Within MACE-MPA-0 (machine-learned potential), Fe5Co4Ni (space group P4/mmm) is found to have a unit cell volume of 116.9 Å³ and a number of formula units Z of 1.
Within PBEsol+U, Zn2HfO4 (space group Imma) is found to have a conventional cell volume of 328.9 Å³ and a number of formula units Z of 4.
Within HSE06, Na3TeO3F3 (space group R3) is found to have a conventional cell volume (hexagonal axes, Z = 3) of 408.4 Å³.
Within r2SCAN, La2Cu2O5 (space group Pbam) is found to have a cell volume V of 223.2 Å³, a number of atoms in the cell of 18 and a volume per atom of 12.40 Å³.
alpha-NbO2 was studied in r2SCAN, where its cell volume V equals 1129 Å³, its number of formula units Z equals 32 and its volume per atom equals 11.76 Å³.
Li2FeCr3O8 (space group Cc) was studied in PBE+U, where its cell volume (Z = 4) equals 568.4 Å³.
Within BEEF-vdW, HfZr2PdNiCuAl3 (space group Pm) is found to have a conventional cell volume (9 atoms) of 152.0 Å³ and a volume per atom of 16.89 Å³.
WTaAl6 (space group C2/m) was studied in PBEsol, where its volume of the unit cell equals 243.7 Å³, its number of formula units Z equals 2 and its volume per atom equals 15.23 Å³.
wurtzite InP was studied in PBE, where its unit cell volume equals 105.7 Å³, its number of atoms in the cell equals 4 and its volume per atom equals 26.43 Å³.
PdCN2 (space group P6_3/mmc) was studied in SevenNet-l3i5 (machine-learned potential), where its volume of the unit cell (8 atoms) equals 94.05 Å³.
Within r²SCAN+rVV10, BaRhPd7Bi24 (space group R3) is found to have a cell volume (hexagonal axes) of 2872 Å³ and a number of atoms in the cell of 99.
Within rev-vdW-DF2, SiC (space group P63/mmc) is found to have a volume of the unit cell of 33.86 Å³ and a number of formula units Z of 2.
Within rVV10, AlBrI2 (space group Cm) is found to have a unit cell volume of 299.1 Å³ and a number of atoms in the cell of 8.
Within PET-MAD-S 1.6+D3(BJ) (machine-learned potential), Bi4Te3Se3 (space group R-3m) is found to have a volume of the conventional unit cell (hexagonal axes) of 950.8 Å³, a number of formula units Z of 3 and a volume per atom of 31.69 Å³.
Within r2SCAN, Li2MgTiO4 (space group I-4) is found to have a unit cell volume of 181.4 Å³ and a number of atoms in the cell of 16.
CuGeP2 (space group I-42d) was studied in MACE-MPA-0 (machine-learned potential), where its cell volume V (Z = 4) equals 307.8 Å³.